{"compound": "RbAg2CuTe2", "space_group": "C2/m", "method": "harmonic phonons in HSE06 (as a correction to r2SCAN's)", "upper edge divided by lower edge of the lowest-frequency gap in the HSE06 phonon spectrum (set to 1 without a gap)": 1, "zero-point vibrational energy calculated with HSE06 [meV/atom]": 15.4, "S_vib (298 K, HSE06) [J/(mol K)]": 306.6, "isochoric phonon heat capacity at 298 K (harmonic, HSE06 hybrid functional) [J/(mol K)]": 147.0}
{"compound": "Li2O2", "space_group": "P4_2/mnm", "system": "element: Li", "method": "harmonic phonons in HSE06 (as a correction to r2SCAN's)", "upper edge divided by lower edge of the lowest-frequency gap in the HSE06 phonon spectrum (set to 1 without a gap)": 1.07, "zero-point vibrational energy calculated with HSE06 [meV/atom]": 77.9, "S_vib (298 K, HSE06) [J/(mol K)]": 62.4, "isochoric phonon heat capacity at 298 K (harmonic, HSE06 hybrid functional) [J/(mol K)]": 70.8, "Li phonon band center from HSE06 [cm⁻¹]": 438, "HSE06 mean force constant of Li [N/m]": 89, "experiment": "Li2O2 (P63/mmc): standard entropy 13.5 cal/(mol K) (298 K); Li2O2 (hexagonal, P63/mmc): heat capacity 16.9 cal/(mol K) (298 K)"}